Simulation summary

CuAlTi2O6 in P4/mmm by SevenNet-0 (machine-learned potential) → unit-cell volume (10 atoms) 110.9 Å³
RuIrNi2Al4 in Pmm2 by MACE-MPA-0 (machine-learned potential) → unit-cell volume 103.1 Å³, number of atoms in the cell 8
rhombohedral Mo6MnSe8 in R-3 by DFT (PBEsol) → unit-cell volume (hexagonal axes, Z = 3) 867.5 Å³
cubic Ba2CrNbO6 in Fm-3m by DFT (PBEsol) (remark: not the ground state) → unit-cell volume 509.5 Å³, number of atoms in the cell 40
rhombohedral PtCo3SnS2 in R-3m by DFT (PBEsol) → unit-cell volume (hexagonal axes) 303.0 Å³, number of atoms in the cell 21
monoclinic Ag15Pd2Ir15S32 in Pm by r2SCANh → unit-cell volume (Z = 1) 1246 Å³
monoclinic Ca2La4CoNi3 in Cm by r2SCAN meta-GGA → unit-cell volume 530.8 Å³, number of atoms in the cell 20
trigonal PdAuSn2 in P-3m1 by SevenNet-l3i5 (machine-learned potential) → unit-cell volume 88.76 Å³, number of formula units Z 1